First-principles data

NiLa2P2 in #139, +3% biaxial strain in the (100) plane, other dimensions held by PBEsol+DMFT → electronic heat capacity coefficient γ 4.290 mJ/(mol K²)